First-principles data

Crystal, Functional, Remark, Result
P42/n Zr3Ge(100) on Pbca PdS2(001), r²SCAN+rVV10, this method failed a lab check: work of separation, work of separation 4.25 J/m²
Nd2O2S(0001) (P-3m1)/Ca4As2O(101) (I4/mmm) interface, r²SCAN+rVV10, -, work of separation 0.91 J/m²; shortest distance across 2.16 Å; interface dipole 0.43 eV
Al(111) (Fm-3m)/SiO2(01-11) (P3_221) interface, r²SCAN+rVV10, this method failed a lab check: work of separation, work of separation 1.04 J/m²
Fm-3m LaTe(100) on F-43m GaAs(100), r²SCAN+rVV10, this method failed a lab check: work of separation, work of separation 1.03 J/m²
Gd3GaO6(110) (Cmc2_1)/Ba2PdF6(111) (Cmce) interface, r²SCAN+rVV10, -, work of separation 1.19 J/m²; shortest distance across 2.35 Å; interface dipole 1.02 eV
La(0001) (P6_3/mmc)/CrB4(001) (Pnnm) interface, r²SCAN+rVV10, -, work of separation 3.43 J/m²; shortest distance across 2.53 Å; contact potential -1.42 eV
NaI(110) (Fm-3m)/Sr2PdO3(001) (Immm) interface, r²SCAN+rVV10, -, work of separation 0.358 J/m²; shortest distance across 2.32 Å; interface dipole 1.13 eV
LaBi(100) (Fm-3m)/Ga2AsP(100) (P-4m2) [zincblende (110)] interface, r²SCAN+rVV10, this method failed a lab check: work of separation, work of separation 0.72 J/m²
rhenium diboride-type ReB2(10−10) with a Na(110) overlayer, r²SCAN+rVV10, -, work of separation 1.78 J/m²; work of adhesion (at most twice the metal's surface energy) 0.53 J/m²; contact angle 0 degrees; spacing 2.33 Å
"RbBr(100) (Fm-3m)/K2PtCl4(201) (P4/mmm) interface, fit 2", r²SCAN+rVV10, -, work of separation 0.185 J/m²; shortest distance across 3.14 Å; interface dipole 0.123 eV
TmN(100) (Fm-3m)/Al2O3(0001) (R-3c) interface, r²SCAN+rVV10, -, work of separation 1.93 J/m²; shortest distance across 1.86 Å; interface dipole 0.374 eV
P-1 In4Sn3O12(001) on I4122 CdAs2(100), r²SCAN+rVV10, -, work of separation 1.03 J/m²; shortest distance across 1.89 Å; interface dipole 1.11 eV